Computed values

BaPbBO3Br (P3), +2.4% biaxial strain in the (0001) plane, other dimensions held by HSE06+BSE => binding energy of the lowest direct exciton 1.080 eV, energy of the lowest bright exciton 4.293 eV, refractive index at 589 nm with excitons 1.977
MgGa2Br2Cl6 (P-3) by r2SCAN+rVV10 shifted to the HSE06 gap => refractive index at 589 nm (across c) 1.67, refractive index at 589 nm (along c) 1.73
Hf4NiZn intermetallic (P4/mcc) by r2SCAN meta-GGA => nearest neighbours (Ni–Ni) 2.56 Å, nearest neighbours (Zn–Zn) 2.56 Å, nearest neighbours (Hf–Ni) 2.72 Å
NiTe4O12 (P1) by r2SCAN+U => bulk modulus 105 GPa
2H-silver aluminate by r2SCAN meta-GGA => shear modulus 64 GPa, Young's modulus 171 GPa
germanium diphosphide (Pa-3) by r2SCAN meta-GGA => interband ε2 (0.5 eV) 23, interband ε2 (0.75 eV) 23, interband ε2 (1 eV) 19, interband ε2 (1.25 eV) 16, interband ε2 (1.5 eV) 15, interband ε2 (2 eV) 23
lithium copper plutonium chloride Li2CuPuCl8 (P-1) by r2SCAN+U+rVV10 => energy above hull 61 meV/atom, density 3.66 g/cm³, formation energy with spin-orbit coupling -1.686 eV/atom
KCeSiS4 (P21) by r2SCAN+rVV10 => other spins edge below the valence band top 1.49 eV, other spins edge above the conduction band bottom 0.71 eV
FeCoNi intermetallic (I4mm) by r2SCAN meta-GGA (remark: elastically unstable) => elastic constant (C11) 401 GPa, elastic constant (C12) 71.8 GPa, elastic constant (C13) 147 GPa, elastic constant (C33) 304 GPa, elastic constant (C44) 75.1 GPa, elastic constant (C66) -14.8 GPa
YOF (Pnma), (101) surface, ending in F over F by r2SCAN meta-GGA => surface energy 0.9 J/m2
Na6Pb3P4S16 (R3m) by r2SCAN meta-GGA => rms displacement at 298 K (S, c) 0.137 Å, rms displacement at 298 K (S, perpendicular to c) 0.135 Å
CoIn intermetallic (Pm-3m) by r2SCAN meta-GGA => lattice constant a 3.108 Å, density 9.606 g/cm³, mean distance to the nearest neighbour 2.692 Å
hexagonal ZrB2 (11-20) on a t-ZrO2 (001) substrate by r2SCAN+rVV10 with HSE06 band edges (remark: this method failed a lab check: a barrier's change between two metals on one substrate) => electron barrier 1.68 eV, hole barrier 4.02 eV
iron oxide Fe10O11 (P-1) by r2SCAN+U => energy above hull 51 meV/atom, density 5.62 g/cm³
Fr3Lu(PO4)2 (P-3m1), Va_O, Wyckoff position 2d (1/3, 2/3, 0.87) by HSE06 hybrid DFT (remark: further charges may be stable) => transition level above valence band (+2/+1) 1.71 eV, transition level below conduction band (+2/+1) 4.37 eV, transition level above valence band (+1/0) 2.81 eV, transition level below conduction band (+1/0) 3.27 eV
rubidium thallium uranium iodide RbTl2UI6 (R3) by r2SCAN+U => electrons per atom (filled shells, Rb 4p) 6.0, band centre from the valence band top (filled shells, Rb 4p) -11.26 eV, electrons per atom (filled shells, Tl 6s) 2.0, band centre from the valence band top (filled shells, Tl 6s) -4.92 eV, electrons per atom (filled shells, Tl 6p) 0.9, electrons per atom (filled shells, U 6d) 1.8